FeGe2Zr2 [C2/m, no. 12] was studied in DFT (r2SCAN), where its V/N equals 17 Å3/atom.
Within DFT (r2SCAN), MnPd9Ta2 [P4/mmm, no. 123] is found to have an EFG tensor eigenvalue Vzz for Mn of 0.95 ×10²¹ V/m², a Mn quadrupolar asymmetry parameter ηQ of 0.03, a Mn quadrupolar coupling constant CQ (absolute value) of 7.59 MHz and a max. NQR freq. (Mn) of 2.28 MHz.
Within r2SCAN+rVV10 with HSE06 band edges, Cl incorporated on the S sublattice in P2S7 [P21/c, no. 14] (4e site, x = 0.45, y = 0.1, z = 0.62, in the growth limit that most favours the defect) is found to have a charge-state +1 formation energy (EF at the VB maximum) of -0.37 eV, a charge-state 0 formation energy (EF at the VB maximum) of 1.27 eV and a charge-state -1 formation energy (EF at the VB maximum) of 3.01 eV.
Ag2BeGeS4 [I-4, no. 82] was studied in the study of doping limits (r2SCAN, against HSE06's band edges), where its p-type Fermi level limit above Ev equals 0.28 eV and its n-type dopability limit below the conduction-band minimum (CBM) equals 0.97 eV.
Within DFT (r2SCAN), NaO6RuSr3 [R-3c, no. 167] (600 K) is found to have a cutoff frequency for 50% of the phonon heat transport in 100 nm grains of 75 1/cm and a cutoff frequency for 90% of the phonon heat transport in 100 nm grains of 204 1/cm.
Within DFT (r2SCAN), Ca 2p in CaFe2Si2 [I4/mmm, no. 139] (reference: calcium, in space group 225) is found to have a BE relative to EF of 344.74 eV, a XPS binding energy shift of -1.46 eV, an initial-state contribution to the core-level shift of -2.08 eV and a final-state screening contribution to the chemical shift of 0.62 eV.
Within EAM (force field), Co3CuPt [R3m, no. 160] is found to have a V/N of 12 Å3/atom.
La4Se5Sr [C2/m, no. 12] was studied in r2SCAN+rVV10, where its DOS at the Fermi level equals 0.50 per eV per atom.
Within r2SCAN with HSE06 band edges, N incorporated on the S sublattice in Dy2OS2 [Pnma, no. 62] (4c lattice site at (0.4, 0.25, 0.01) in reduced coordinates) (remark: further charges may be stable; 4f levels left out) is found to have a charge-state transition level (-1/0) referenced to the VBM of 0.77 eV and a charge-state transition level (-1/0) under the CBM of 2.36 eV.
H at an interstitial site in Se3Zr [P21/m, no. 11] was studied in hybrid DFT (HSE06) (remark: further charges may be stable), where its charge-state transition level (-1/+1) referenced to the VBM equals 0.99 eV and its charge-state transition level (-1/+1) under the CBM equals 0.05 eV.
Within r2SCAN+rVV10, Ce3K4LaS8 [R-3m, no. 166] is found to have a V/N of 28 Å3/atom.
Within hybrid DFT (HSE06), Ca3V2O7 [I4/mmm] is found to have a max. atomic spin moment ms of 1.038 μ_B.